DFT results

rhombohedral LaCuO2(11-20) with a tetragonal Nb3Si2(100) overlayer by r2SCAN+rVV10 (remark: this method failed a lab check: work of separation) → ideal work of separation 1.87 J m-2
Gd3ScO6 (R-3) by r2SCAN → mean linear thermal expansivity at 1000 K 8.3 ×10⁻⁶ K⁻¹, mean linear thermal expansivity at 1300 K 8.3 ×10⁻⁶ K⁻¹